Computed values

Formula & Space group & Case & Theory & Remark & Result \\
\hline
ThCr2Si2-type NdIr$_{2}$Si$_{2}$ & - & neutral Ir vacancy, Ir-rich & r2SCAN & - & defect formation energy without geometry optimisation 2.84 eV; net magnetic moment change without the 4f contribution 0.0 μB \\
L10 FePd & - & neutral Pd vacancy, Pd-rich & r2SCAN & - & defect formation energy without geometry optimisation 2.22 eV; ΔM$_{tot}$ -0.3 μB \\
double perovskite strontium copper tellurate & - & neutral missing O atom (VO), 8h site at (0.2, 0.3, 0), O-rich conditions & r2SCAN & - & defect formation energy without geometry optimisation 3.47 eV; ΔM$_{tot}$ 0.0 μB \\
hexagonal BaPtSb & P-6m2 & neutral Pt vacancy, Pt-rich & r²SCAN+rVV10 & - & defect formation energy without geometry optimisation 1.15 eV; ΔM$_{tot}$ 0.0 μB \\
monoclinic Ca$_{2}$V$_{2}$O$_{7}$ & C2/m & neutral O vacancy, 4i site at (0.39, 0, 0.71), O-rich conditions & r2SCAN & - & defect formation energy without geometry optimisation 5.71 eV \\
rhombohedral ordered Zr$_{0.75}$Ti$_{0.25}$N & R-3m & neutral N vacancy, 6c position, (x, y, z) = (0, 0, 0.13), nitrogen-rich environment & r2SCAN & - & defect formation energy without geometry optimisation 3.51 eV; ΔM$_{tot}$ 0.0 μB \\
Ni2Ge & P63/mmc & neutral Ge vacancy, Ge-rich & r2SCAN & Another defect let the crystal relax to a form that is 8 meV per atom lower, so the crystal may be unstable, though in a metal so small a gain may come from the sampling of k-points & defect formation energy without geometry optimisation 2.12 eV; ΔM$_{tot}$ 0.0 μB \\
triclinic CsSnS$_{3}$ & P-1 & neutral Cs vacancy, Cs-rich & r²SCAN+rVV10 & - & defect formation energy without geometry optimisation 4.55 eV; ΔM$_{tot}$ 1 μB \\